Calculated properties

With PET-OMat-S (machine-learned potential), we obtain for NiCo2Ag (No. 25) a unit cell volume (4 atoms) of 50.60 Å³.
With DFT-r2SCAN, we obtain for CdHf15Ge16 (No. 8) a cell volume (64 atoms) of 1174 Å³.
With PET-MAD-S 1.6 (machine-learned potential), we obtain for CsH2PO4 (caesium dihydrogen phosphate) (No. 11) a volume of the conventional unit cell of 232.1 Å³ and a number of formula units Z of 2.
Calculations on AlY6Te2 (No. 189) with DFT-PBEsol yield a volume of the unit cell (Z = 1) of 242.7 Å³ and a volume per atom of 26.97 Å³.
Calculations on AgI2O6 (No. 4) with DFT-r2SCAN yield a unit cell volume of 284.9 Å³, a number of atoms in the cell of 18 and a volume per atom of 15.83 Å³.
With rVV10, we obtain for 2H-VSe2 (P63/mmc) a unit cell volume of 126.5 Å³ and a number of formula units Z of 2.
Calculations on CsYS2 (R-3m) with DFT-HSE06 yield a volume of the unit cell (hexagonal axes, 12 atoms) of 348.5 Å³.
With DFT-r2SCAN, we obtain for UNiSi (Pnma) a volume of the conventional unit cell (12 atoms) of 202.8 Å³.
With DFT-PBEsol, we obtain for CaCu2GeTe4 (No. 42) a volume of the conventional unit cell (Z = 4) of 946.4 Å³ and a volume per atom of 29.58 Å³.
With PET-OMat-S (machine-learned potential), we obtain for AgCuMg2K2Se4 (No. 2) a cell volume V (Z = 1) of 279.6 Å³.
Calculations on Co3Mn (No. 187) with MEAM (force field) yield a volume of the conventional unit cell of 45.04 Å³ and a number of atoms in the cell of 4.
Calculations on MoTiN2 (No. 187) with DFT (LDA) yield a volume of the unit cell (Z = 1) of 37.29 Å³.
With r2SCAN+U, we obtain for Ba2CuMn(P2O7)2 (P1) a conventional cell volume of 289.7 Å³ and a number of atoms in the cell of 22.
With DFT-PBEsol, we obtain for Rb2PdC2 (P-3m1) a conventional cell volume of 129.2 Å³, a number of atoms in the cell of 5 and a volume per atom of 25.84 Å³.
With DFT-r2SCAN, we obtain for V3Mo4 (I4/mmm) a unit cell volume (14 atoms) of 202.8 Å³.
Calculations on ZnRuP2 (R3m) with PET-MAD-S 1.6 (machine-learned potential) yield a volume of the conventional unit cell (hexagonal axes) of 224.5 Å³ and a number of atoms in the cell of 12.
Calculations on Cs2MnO3 (Cmcm) with r2SCAN+U yield a conventional cell volume of 460.3 Å³ and a number of atoms in the cell of 24.
With SevenNet-0+D3(BJ) (machine-learned potential), we obtain for Sc4S3O4 (No. 38) a cell volume (22 atoms) of 308.4 Å³.
With DFT-r2SCAN, we obtain for La2Sb2O7 (No. 227) a cell volume V (Z = 8) of 1304 Å³.
With DFT-r2SCAN, we obtain for Rb4TeBr2 (R-3m) a volume of the unit cell (hexagonal axes) of 1107 Å³, a number of formula units Z of 3 and a volume per atom of 52.70 Å³.
With DFT-r2SCAN, we obtain for Hf3Ga2 (P4/mbm) a unit cell volume (10 atoms) of 191.1 Å³ and a volume per atom of 19.11 Å³.
Calculations on Zr2NiZn3 (P63/mmc) with DFT-PBEsol yield a conventional cell volume (12 atoms) of 183.6 Å³ and a volume per atom of 15.30 Å³.
With DFT-r2SCAN, we obtain for Y16Ba32LiO48F15 (No. 8) a unit cell volume (224 atoms) of 4207 Å³.
Calculations on Pd2OF2 (No. 141) with DFT-r2SCAN yield a volume of the conventional unit cell (20 atoms) of 375.6 Å³.